First-principles data

Compound, Space group, Case, Theory, ΔBE (initial-state contribution) [eV]
SrRu2O6, No. 162, "Ru 3d level, reference: ruthenium, in space group 194", r²SCAN, 1.35